crystal & symmetry & theory & result \\
\hline
Fe1 Ir9 W2 & P4/mmm, tetragonal & DFT (r2SCAN) & W–Ir nearest-neighbor distance 2.65 Å; Ir–Ir nearest-neighbor distance 2.71 Å; Fe–Ir nearest-neighbor distance 2.73 Å \\
SrPdO3 & R-3c & DFT (r2SCAN) & Pd–O nearest-neighbor distance 2.02 Å; Sr–O nearest-neighbor distance 2.42 Å \\